Crystal & Symmetry & Method & Hole effective mass along the a axis [m_e] & Hole effective mass along [010] [m_e] & mh* (⊥ ab plane) [m_e] \\
\hline
C₁₅H₁₅BF₄N₂ & P2₁ & r²SCAN+rVV10 & 2.3 & 11 & 41 \\